| compound | symmetry | theory | result |
|---|---|---|---|
| AuCoO2 | R-3m, No. 166 | r2SCAN+U shifted to the HSE06 gap | real part of the refractive index at 589 nm with the electric field perpendicular to c 4.49; RI at 589 nm (along c) 3.41 |
| Cs2LiFe3F12 | R-3m | r2SCAN+U shifted to the HSE06 gap | real part of the refractive index at 589 nm with the electric field perpendicular to c 1.52; RI at 589 nm (along c) 1.58 |
| BaP2 | P21/c, No. 14 | r2SCAN+rVV10 shifted to the HSE06 gap | refractive index nearly perpendicular to (100) at a wavelength of 589 nm 3.35; RI at 589 nm (along b) 3.77; n (λ = 589 nm, E at 5° to c) 3.82 |
| HgCrO4 | Cmcm | r2SCAN shifted to the HSE06 gap | n (E ∥ a, λ = 589 nm) 2.39; RI at 589 nm (along b) 2.34; RI at 589 nm (along c) 2.34 |